Simulation summary

| formula | space group | functional | vibrational frequency with the highest IR intensity [cm⁻¹] | infrared intensity IIR of the strongest IR-active phonon [km/mol] | total intensity of the IR-active modes [km/mol] | highest longitudinal-optic (LO) polar mode frequency [cm⁻¹] |
|---|---|---|---|---|---|---|
| Ba2Sc2O5 (barium scandium oxide) | #15 | r2SCAN | 541 | 1618 | 7561 | 780 |
| Gd2Ge2O7 | Fd-3m | r²SCAN and HSE06 | 378 | 5938 | 9368 | 688 |
| MgZn2BeO4 | I-42m | r2SCAN | 655 | 1540 | 4841 | 805 |
| MgHg2CdTe4 (magnesium mercury cadmium telluride) | #121 | r²SCAN+rVV10 and r²SCAN | 248 | 360 | 1334 | 260 |
| Al2BaO14P4 | #2 | r2SCAN | 1094 | 2221 | 15406 | 1314 |
| yavapaiite (FeKO8S2) | - | r²SCAN+U and HSE06 | 1009 | 3086 | 9942 | 1286 |
| CaGa2O4 (calcium gallium oxide) | #14 | r2SCAN | 518 | 471 | 3973 | 786 |
| Ba2Zr7O16 (barium zirconium oxide) | #148 | r2SCAN | 294 | 8293 | 30475 | 713 |
| CdInSbTe | #160 | r²SCAN+rVV10 and r²SCAN | 182 | 181 | 524 | 191 |
| TiTa3O6 | R-3 | r²SCAN+U | 650 | 5179 | 14500 | 752 |
| SrBi2HfO6 (strontium bismuth hafnium oxide) | #146 | r2SCAN | 226 | 1886 | 10287 | 634 |
| α-TeO2 | P41212 | r2SCAN | 584 | 939 | 3579 | 800 |
| FeAlO3 (iron aluminum oxide) | #148 | r²SCAN+U and HSE06 | 498 | 1943 | 4711 | 782 |
| B12H12IK3 | #166 | r2SCAN | 2546 | 2207 | 4792 | 2600 |
| TiV7O12 (titanium vanadium oxide) | #1 | r²SCAN+U and HSE06 | 467 | 3375 | 28988 | 728 |
| CaO6TeZn2 | #146 | r2SCAN | 417 | 1538 | 6350 | 733 |
| Ag3Bi3SnS8 (silver bismuth tin sulfide) | #166 | r2SCAN | 106 | 5181 | 10090 | 268 |
| SrNiO3 (strontium nickel oxide) | #186 | r²SCAN+U | 498 | 1495 | 2673 | 686 |
| Tl2Ti(IO3)6 | R-3 | r2SCAN | 619 | 10538 | 27192 | 822 |
| Y4MgSe7 | Cm | r²SCAN+rVV10 and r²SCAN | 164 | 697 | 4627 | 275 |
| Ca2Ag3RuO6 (calcium silver ruthenium oxide) | #12 | r²SCAN and HSE06 | 564 | 3151 | 9297 | 690 |
| OsCl4 (osmium chloride) | #65 | r²SCAN+rVV10 and HSE06 | 359 | 280 | 587 | 394 |
| β-O2Sb | - | r2SCAN | 425 | 495 | 2839 | 797 |
| Ag2TiF6 | P-31m | r2SCAN | 503 | 2128 | 3983 | 668 |